Calculated properties

Q: What does PBE give for SrLa2Ir3Sn3 (Amm2)?
A: The total magnetic moment per formula unit is 0.00 μB.

Q: What does r²SCAN+rVV10 give for Sr3Ga2P4 (C2/c)?
A: The total magnetic moment per formula unit is 0.00 μB.

Task: estimate the HSE06 result for Fe(SO4)F (C2/c).
Answer: total magnetic moment per formula unit 0.00 μB

Task: estimate the LDA result for ZrVO4 (Pc) (remark: another spin order may be lower).
Answer: total magnetic moment per formula unit 1.00 μB

Task: estimate the r²SCAN+U result for Fe4Si5O5(PO4)(P2O7)5 (P1, no. 1) (remark: the magnetic order is undecided).
Answer: total magnetic moment per formula unit 1.00 μB

Q: What does r²SCAN give for MgCdTe2 (P-4m2, no. 115)?
A: The total magnetic moment per formula unit is 0.00 μB.